Calculated properties

Crystal  Symmetry  Method  Remark  Mixing enthalpy with respect to R-3m Sr2TeBr2 and R-3m Ba2TeBr2 [meV/atom]
monoclinic BaSr3Te2Br4  Pm  r²SCAN0  doubtful: it includes the strain energy of another functional's geometry  4.162